crystal & space group & functional & result \\
\hline
Sc3AuN & R-3c & r2SCAN & size of the N NMR quadrupolar coupling C$_Q$ 0.050 MHz; highest pure quadrupole resonance frequency of nitrogen 0.038 MHz \\
Cs2Ce(BO3)2 & R-3m & r2SCAN & size of the O NMR quadrupolar coupling C$_Q$ 3.63 MHz; highest pure quadrupole resonance frequency of oxygen 1.01 MHz \\
ZnMnTe$_2$ & R3m & r2SCAN+rVV10 & size of the Mn NMR quadrupolar coupling C$_Q$ 2.63 MHz; highest pure quadrupole resonance frequency of manganese 0.787 MHz \\
ZrRhPdAl & I$\bar{4}$m2 & r2SCAN & size of the Al NMR quadrupolar coupling C$_Q$ 1.60 MHz; highest pure quadrupole resonance frequency of aluminum 0.481 MHz \\
Ba$_2$ZnBiAs & P2$_1$/m & r2SCAN+rVV10 & size of the Bi NMR quadrupolar coupling C$_Q$ 261 MHz; highest pure quadrupole resonance frequency of bismuth 39.8 MHz; arsenic electric field gradient (V$_{zz}$) 9.18 ×10²¹ V/m²; asymmetry parameter η of the As EFG tensor 0.93; size of the As NMR quadrupolar coupling C$_Q$ 69.0 MHz; highest pure quadrupole resonance frequency of arsenic 39.2 MHz \\
Y5In2As & I4/mcm & r2SCAN & size of the As NMR quadrupolar coupling C$_Q$ 65.1 MHz; highest pure quadrupole resonance frequency of arsenic 32.5 MHz \\
Y$_2$Al$_2$GeSi & Amm2 & r2SCAN & size of the Ge NMR quadrupolar coupling C$_Q$ 28.0 MHz; highest pure quadrupole resonance frequency of germanium 4.40 MHz; silicon electric field gradient (V$_{zz}$) 2.26 ×10²¹ V/m²; asymmetry parameter η of the Si EFG tensor 0.69 \\
Zr$_3$Cu$_3$Al$_2$ & P$\bar{6}$2m & r2SCAN & size of the Cu NMR quadrupolar coupling C$_Q$ 5.06 MHz; highest pure quadrupole resonance frequency of copper 2.89 MHz; aluminum electric field gradient (V$_{zz}$) -1.23 ×10²¹ V/m²; asymmetry parameter η of the Al EFG tensor 0.00; size of the Al NMR quadrupolar coupling C$_Q$ 4.35 MHz; highest pure quadrupole resonance frequency of aluminum 1.30 MHz \\
CsKTlCl3 & P2_1/m, monoclinic & r2SCAN+rVV10 & size of the K NMR quadrupolar coupling C$_Q$ 1.75 MHz; highest pure quadrupole resonance frequency of potassium 0.900 MHz; thallium electric field gradient (V$_{zz}$) 8.05 ×10²¹ V/m²; asymmetry parameter η of the Tl EFG tensor 0.59 \\
SrCa$_2$S$_3$ & P$\bar{3}$m1 & r2SCAN & size of the Ca NMR quadrupolar coupling C$_Q$ 0.255 MHz; highest pure quadrupole resonance frequency of calcium 0.055 MHz \\
ZrCoCu & Cmcm & r2SCAN & size of the Co NMR quadrupolar coupling C$_Q$ 16.5 MHz; highest pure quadrupole resonance frequency of cobalt 3.44 MHz; copper electric field gradient (V$_{zz}$) 4.46 ×10²¹ V/m²; asymmetry parameter η of the Cu EFG tensor 0.10; size of the Cu NMR quadrupolar coupling C$_Q$ 23.7 MHz; highest pure quadrupole resonance frequency of copper 11.9 MHz \\
SrCo3Si2 & P6/mmm & r2SCAN & size of the Co NMR quadrupolar coupling C$_Q$ 35.5 MHz; highest pure quadrupole resonance frequency of cobalt 7.61 MHz; silicon electric field gradient (V$_{zz}$) -2.18 ×10²¹ V/m²; asymmetry parameter η of the Si EFG tensor 0.00 \\
Eu2MgSi2O7 & P-421m & r2SCAN & size of the Mg NMR quadrupolar coupling C$_Q$ 6.42 MHz; highest pure quadrupole resonance frequency of magnesium 1.93 MHz; silicon electric field gradient (V$_{zz}$) 3.60 ×10²¹ V/m²; asymmetry parameter η of the Si EFG tensor 0.68 \\
SrMgGa$_3$ & I$\bar{4}$m2 & r2SCAN & size of the Mg NMR quadrupolar coupling C$_Q$ 6.77 MHz; highest pure quadrupole resonance frequency of magnesium 2.03 MHz \\
NaMgFeF$_6$ & P321 & r2SCAN+U & size of the Mg NMR quadrupolar coupling C$_Q$ 1.34 MHz; highest pure quadrupole resonance frequency of magnesium 0.401 MHz \\
KLiZrCl$_6$ & P$\bar{3}$1c & r2SCAN+rVV10 & size of the Li NMR quadrupolar coupling C$_Q$ 0.0071 MHz; highest pure quadrupole resonance frequency of lithium 0.0035 MHz; zirconium electric field gradient (V$_{zz}$) -0.54 ×10²¹ V/m²; asymmetry parameter η of the Zr EFG tensor 0.00; size of the Zr NMR quadrupolar coupling C$_Q$ 2.28 MHz; highest pure quadrupole resonance frequency of zirconium 0.683 MHz \\
alpha-SrTa$_2$O$_6$ & - & r2SCAN & size of the Ta NMR quadrupolar coupling C$_Q$ 828 MHz; highest pure quadrupole resonance frequency of tantalum 172 MHz \\
Zn2MnWO6 & P2_1/c, monoclinic & r2SCAN+U & size of the Mn NMR quadrupolar coupling C$_Q$ 51.3 MHz; highest pure quadrupole resonance frequency of manganese 14.1 MHz; tungsten electric field gradient (V$_{zz}$) 26.3 ×10²¹ V/m²; asymmetry parameter η of the W EFG tensor 0.36 \\
NaZn$_2$GaBr$_6$ & C2/c & r2SCAN+rVV10 & size of the Zn NMR quadrupolar coupling C$_Q$ 7.48 MHz; highest pure quadrupole resonance frequency of zinc 2.00 MHz; gallium electric field gradient (V$_{zz}$) 0.90 ×10²¹ V/m²; asymmetry parameter η of the Ga EFG tensor 0.78; size of the Ga NMR quadrupolar coupling C$_Q$ 3.73 MHz; highest pure quadrupole resonance frequency of gallium 2.04 MHz \\
CsKMg2P2 & P4mm & r2SCAN+rVV10 & size of the K NMR quadrupolar coupling C$_Q$ 2.57 MHz; highest pure quadrupole resonance frequency of potassium 1.28 MHz; magnesium electric field gradient (V$_{zz}$) 0.76 ×10²¹ V/m²; asymmetry parameter η of the Mg EFG tensor 0.43; size of the Mg NMR quadrupolar coupling C$_Q$ 3.64 MHz; highest pure quadrupole resonance frequency of magnesium 1.06 MHz \\
BiTiS2 & P2/c & r2SCAN & size of the Ti NMR quadrupolar coupling C$_Q$ 16.5 MHz; highest pure quadrupole resonance frequency of titanium 3.53 MHz; sulfur electric field gradient (V$_{zz}$) 4.73 ×10²¹ V/m²; asymmetry parameter η of the S EFG tensor 0.02; size of the S NMR quadrupolar coupling C$_Q$ 7.93 MHz; highest pure quadrupole resonance frequency of sulfur 3.97 MHz \\
Nb4MoSn2Si & I4/mcm & r2SCAN & size of the Mo NMR quadrupolar coupling C$_Q$ 3.07 MHz; highest pure quadrupole resonance frequency of molybdenum 0.920 MHz; tin electric field gradient (V$_{zz}$) 10.2 ×10²¹ V/m²; asymmetry parameter η of the Sn EFG tensor 0.24; silicon electric field gradient (V$_{zz}$) 3.89 ×10²¹ V/m²; asymmetry parameter η of the Si EFG tensor 0.00 \\
Ag$_3$InAl & P2$_1$/c & r2SCAN & size of the Al NMR quadrupolar coupling C$_Q$ 1.79 MHz; highest pure quadrupole resonance frequency of aluminum 0.494 MHz \\
LaRuGa$_2$ & P2$_1$/m & r2SCAN & size of the Ru NMR quadrupolar coupling C$_Q$ 154 MHz; highest pure quadrupole resonance frequency of ruthenium 45.8 MHz; gallium electric field gradient (V$_{zz}$) -5.30 ×10²¹ V/m²; asymmetry parameter η of the Ga EFG tensor 0.71; size of the Ga NMR quadrupolar coupling C$_Q$ 21.9 MHz; highest pure quadrupole resonance frequency of gallium 11.8 MHz \\
MgHf$_2$Zr$_3$N$_6$ & C2/m & r2SCAN & size of the Hf NMR quadrupolar coupling C$_Q$ 247 MHz; highest pure quadrupole resonance frequency of hafnium 51.4 MHz \\
SrCa$_2$AsCl$_3$ & P4/mmm & r2SCAN+rVV10 & size of the Ca NMR quadrupolar coupling C$_Q$ 5.29 MHz; highest pure quadrupole resonance frequency of calcium 1.13 MHz; arsenic electric field gradient (V$_{zz}$) -2.71 ×10²¹ V/m²; asymmetry parameter η of the As EFG tensor 0.00; size of the As NMR quadrupolar coupling C$_Q$ 20.4 MHz; highest pure quadrupole resonance frequency of arsenic 10.2 MHz \\
In2Ga2Al & P4/mbm & r2SCAN & size of the Ga NMR quadrupolar coupling C$_Q$ 14.9 MHz; highest pure quadrupole resonance frequency of gallium 7.73 MHz; aluminum electric field gradient (V$_{zz}$) 2.33 ×10²¹ V/m²; asymmetry parameter η of the Al EFG tensor 0.00; size of the Al NMR quadrupolar coupling C$_Q$ 8.27 MHz; highest pure quadrupole resonance frequency of aluminum 2.48 MHz \\
VFe14Al & Cmmm & r2SCAN & size of the Al NMR quadrupolar coupling C$_Q$ 1.13 MHz; highest pure quadrupole resonance frequency of aluminum 0.320 MHz \\
Sr3HfRuO7 & I4mm & r2SCAN & size of the Ru NMR quadrupolar coupling C$_Q$ 89.9 MHz; highest pure quadrupole resonance frequency of ruthenium 27.0 MHz \\
Sr$_2$Ru$_2$As$_2$N & C2/m & r2SCAN & size of the Ru NMR quadrupolar coupling C$_Q$ 26.3 MHz; highest pure quadrupole resonance frequency of ruthenium 7.37 MHz; arsenic electric field gradient (V$_{zz}$) -6.03 ×10²¹ V/m²; asymmetry parameter η of the As EFG tensor 0.43; size of the As NMR quadrupolar coupling C$_Q$ 45.3 MHz; highest pure quadrupole resonance frequency of arsenic 23.3 MHz \\
BaAu$_2$Al & P6$_3$/mmc & r2SCAN & size of the Al NMR quadrupolar coupling C$_Q$ 10.1 MHz; highest pure quadrupole resonance frequency of aluminum 3.04 MHz \\
Ti2NbRh5 & Pbam & r2SCAN & size of the Nb NMR quadrupolar coupling C$_Q$ 32.2 MHz; highest pure quadrupole resonance frequency of niobium 5.31 MHz \\